Within r2SCAN meta-GGA, ScW [P4/nmm] is found to have an energy above hull of 141 meV/atom, a cohesive energy of 5.86 eV/atom, a states at Fermi level of 0.72 per eV per atom, an unenhanced Sommerfeld coefficient of 3.38 mJ/(mol K²), a density of 9.60 g/cm³ and a formation energy with spin-orbit coupling of 0.155 eV/atom. Within r2SCAN+rVV10, Ba$_2$YSe$_3$ [P$\bar{3}$m1] is found to have an energy above hull of 29 meV/atom, a cohesive energy of 5.06 eV/atom, a states at Fermi level of 0.27 per eV per atom, an unenhanced Sommerfeld coefficient of 3.90 mJ/(mol K²) and a density of 5.39 g/cm³. La$_2$Ni$_4$GeP$_3$ [P4mm] was studied in r2SCAN meta-GGA, where its energy above hull equals 34 meV/atom, its cohesive energy equals 5.03 eV/atom, its states at Fermi level equals 0.46 per eV per atom, its unenhanced Sommerfeld coefficient equals 10.8 mJ/(mol K²) and its density equals 7.08 g/cm³. Within r2SCAN meta-GGA, NiAs-type aluminum monophosphide (AlP) [P6$_3$/mmc] is found to have an isochoric heat capacity (50 K) of 4.8 J/(mol K), an isochoric heat capacity (100 K) of 19.6 J/(mol K), an isochoric heat capacity (200 K) of 37.4 J/(mol K), an isochoric heat capacity (298 K) of 43.6 J/(mol K), an isochoric heat capacity (600 K) of 48.2 J/(mol K) and an isochoric heat capacity (1000 K) of 49.2 J/(mol K). Measurements on AlP (F-43m) find a heat capacity of 42 J/(mol K) (298 K). Within r2SCAN meta-GGA, BaSrIn$_6$ [Pmm2] is found to have an energy above hull of 96 meV/atom, a cohesive energy of 2.74 eV/atom, a states at Fermi level of 0.37 per eV per atom, an unenhanced Sommerfeld coefficient of 6.96 mJ/(mol K²) and a density of 6.24 g/cm³. Within r2SCAN+rVV10, CsC$_3$N$_3$Se$_3$ [C2/c] is found to have a vibrational entropy (50 K) of 75 J/(mol K), a vibrational entropy (100 K) of 153 J/(mol K), a vibrational entropy (200 K) of 261 J/(mol K), a vibrational entropy (298 K) of 336 J/(mol K), a vibrational entropy (600 K) of 483 J/(mol K) and a vibrational entropy (1000 K) of 599 J/(mol K). Within PBEsol+DMFT, NbVW$_2$ [P4/mmm] is found to have an electronic heat capacity coefficient γ of 7.044 mJ/(mol K²). Within r2SCAN meta-GGA, CuGeSiP$_3$ [Cm] is found to have a volume at 300 K of 18.62 Å³/atom, a density at 300 K of 3.82 g/cm³, a static bulk modulus of 97 GPa, a bulk modulus at 0 K of 95 GPa, a bulk modulus at 300 K of 94 GPa and a heat capacity at constant pressure at 300 K of 128.4 J/(mol K). melt-quenched amorphous Si$_{0.256}$C$_{0.744}$:H (14 at.% H, mass density 2.324 g cm⁻³) was studied in r2SCAN+rVV10 (remark: a learned potential made the glass), where its vibrational entropy at 300 K equals 0.998 k_B per atom and its zero-point energy equals 155 meV/atom. Within r2SCAN meta-GGA, BaZrSi2O7 [P21/c] is found to have a vibrational entropy (50 K) of 15 J/(mol K), a vibrational entropy (100 K) of 52 J/(mol K), a vibrational entropy (200 K) of 130 J/(mol K), a vibrational entropy (298 K) of 198 J/(mol K), a vibrational entropy (600 K) of 350 J/(mol K) and a vibrational entropy (1000 K) of 480 J/(mol K). Sn3AsTeS [P21/m] was studied in r2SCAN+rVV10, where its energy above hull equals 112 meV/atom, its cohesive energy equals 3.36 eV/atom, its states at Fermi level equals 0.31 per eV per atom, its unenhanced Sommerfeld coefficient equals 4.38 mJ/(mol K²), its density equals 5.34 g/cm³ and its formation energy with spin-orbit coupling equals -0.179 eV/atom. Within r2SCAN meta-GGA, LiMgGa$_4$ [P$\bar{6}$m2] is found to have an energy above hull of 0.0 meV/atom, a cohesive energy of 2.67 eV/atom, a states at Fermi level of 0.25 per eV per atom, an unenhanced Sommerfeld coefficient of 3.54 mJ/(mol K²) and a density of 4.84 g/cm³. V$_2$MoZrN$_4$ [P$\bar{6}$m2] was studied in PBEsol+DMFT, where its electronic heat capacity coefficient γ equals 14.376 mJ/(mol K²). BaSn$_2$O$_5$ [Cmmm] was studied in PET-MAD, harmonic, at constant volume, on a structure that the potential relaxed and DFT didn't, where its harmonic heat capacity at 298 K by a learned potential equals 159.2 J/(mol K). Sc$_2$FeRu$_3$C$_2$P$_2$ [Cm] was studied in PBEsol+DMFT, where its electronic heat capacity coefficient γ equals 10.33 mJ/(mol K²). Ba$_2$ThSe$_4$ [Pbam] was studied in r2SCAN+rVV10, harmonic, at constant volume, where its harmonic heat capacity at 298 K by r2SCAN equals 170.1 J/(mol K). V$_5$Fe [Cmmm] was studied in PBEsol+DMFT, where its electronic heat capacity coefficient γ equals 17.694 mJ/(mol K²). CsCdP$_3$O$_9$ [Pnma] was studied in r2SCAN meta-GGA, where its vibrational entropy (50 K) equals 41 J/(mol K), its vibrational entropy (100 K) equals 104 J/(mol K), its vibrational entropy (200 K) equals 209 J/(mol K), its vibrational entropy (298 K) equals 291 J/(mol K), its vibrational entropy (600 K) equals 479 J/(mol K) and its vibrational entropy (1000 K) equals 640 J/(mol K). PdZn$_4$ [Cmmm] was studied in r2SCAN meta-GGA, where its energy above hull equals 105 meV/atom, its cohesive energy equals 2.21 eV/atom, its states at Fermi level equals 0.24 per eV per atom, its unenhanced Sommerfeld coefficient equals 2.85 mJ/(mol K²) and its density equals 8.58 g/cm³. Cr$_3$CoNi$_{12}$ [P4/mmm] was studied in r2SCAN meta-GGA, where its energy above hull equals 32 meV/atom, its cohesive energy equals 4.41 eV/atom, its states at Fermi level equals 1.29 per eV per atom, its unenhanced Sommerfeld coefficient equals 48.6 mJ/(mol K²) and its density equals 8.73 g/cm³. ZrTi$_3$Mn$_4$Fe$_4$ [P$\bar{4}$m2] (double counting: fixed, bands: pbesol, kelvin: 600) was studied in PBEsol+DMFT at 600 K with a fixed double counting, where its magnetic ions' share of the states at the poorer edge of the gap by DMFT, taken as 0 if there is no gap or a wide band sets it equals 0.00 % and its electronic heat capacity coefficient by DMFT equals 103 mJ/(mol K²). Within PBEsol+DMFT, PrPtPdIn [P6$_3$mc] is found to have an electronic heat capacity coefficient γ of 4.868 mJ/(mol K²). Ba2Ca2BiAsO [I4mm] was studied in r2SCAN+rVV10, where its isochoric heat capacity (50 K) equals 70.7 J/(mol K), its isochoric heat capacity (100 K) equals 122.5 J/(mol K), its isochoric heat capacity (200 K) equals 156.1 J/(mol K), its isochoric heat capacity (298 K) equals 165.9 J/(mol K), its isochoric heat capacity (600 K) equals 172.2 J/(mol K) and its isochoric heat capacity (1000 K) equals 173.6 J/(mol K). SmAuPb [P6$_3$/mmc] was studied in r2SCAN meta-GGA (remark: 4f levels left out), where its energy above hull equals 180 meV/atom, its states at Fermi level equals 0.41 per eV per atom, its unenhanced Sommerfeld coefficient equals 2.88 mJ/(mol K²), its density equals 12.02 g/cm³ and its formation energy with spin-orbit coupling equals -0.670 eV/atom.